Crystal  Space group  Theory  Remark  Result
tantalum(III) nitride  Cmcm  GGA-PBEsol  -  unit cell volume 84.76 Å³; number of atoms in the cell 8; volume per atom 10.60 Å³
Al2LaO6Y  P-3m1  HSE  -  conventional cell volume (10 atoms) 125.5 Å³; volume per atom 12.55 Å³
C5Cs3N5Rb2S5  Cm  r²SCAN  -  unit-cell volume 1063 Å³; number of atoms in the cell 40
trigonal elemental selenium  P3221  r2SCAN+rVV10  -  unit cell volume (3 atoms) 80.49 Å³
GeSi2Sn  Pmm2  PET-MAD-S 1.6 (machine-learned potential)  -  unit cell volume 96.50 Å³; number of formula units Z 1; volume per atom 24.12 Å³
Hg4SSeTe2  I-42m  PET-OMAD-S (machine-learned potential)  -  conventional cell volume 491.7 Å³; number of atoms in the cell 16
A15 Ta3Si  Pm-3n  r²SCAN  -  unit cell volume 132.9 Å³; number of formula units Z 2; volume per atom 16.62 Å³
O4PtRb2Sr  P2/c  r²SCAN  -  conventional cell volume 261.3 Å³; number of atoms in the cell 16
Ba3O4Ra  Pm-3m  r²SCAN  -  cell volume 175.0 Å³; number of formula units Z 1
As2H4KNa  I4/mcm  r2SCAN+rVV10  -  volume of the conventional unit cell (32 atoms) 578.9 Å³
zinc tin trioxide  C2/m  GGA-PBE  -  unit cell volume (Z = 4) 254.8 Å³
brucite (H2MgO2)  -  rVV10  -  volume of the conventional unit cell 40.55 Å³; number of atoms in the cell 5; volume per atom 8.110 Å³
ZnNi3O4  P4/mmm  r2SCAN+U  -  unit cell volume 668.9 Å³; number of formula units Z 9
SrLaBi  P4/nmm  r2SCAN+rVV10  -  cell volume (Z = 2) 216.4 Å³
SeSn3Te4Zn2  R3m  PET-MAD-S 1.6 (machine-learned potential)  doubtful: it relaxed to a cell whose proportions differ from the given one's by over 8%  volume of the unit cell (hexagonal axes) 940.1 Å³; number of formula units Z 3; volume per atom 31.34 Å³
Hf2IrSi8Ti5  Pm  r²SCAN  -  unit-cell volume (Z = 1) 241.8 Å³; volume per atom 15.11 Å³